First-principles data

sodium nickel oxide NaNiO₂ [P2₁/c], double counting: following, kelvin: 600; PBEsol+DMFT at 600 K, paramagnetic; maximum single-axis long-lived local moment of the paramagnetic phase from DMFT: 1.0 μ_B; highest DMFT-calculated instantaneous local moment along the quantization axis: 1.38 μ_B